Simulation summary

We ran r²SCAN+rVV10 on LaOBr(001) [P4/nmm]/Pt(100) [Fm-3m] (remark: this method missed its lab check) and found that its cross-plane DC dielectric constant of the film is 11.1.

When BaZrO3(100) [Pm-3m]/Ag(100) [Fm-3m] is calculated with r²SCAN+rVV10 (remark: it rests on a soft mode; this method missed its lab check), the cross-plane DC dielectric constant of the film is 49.5.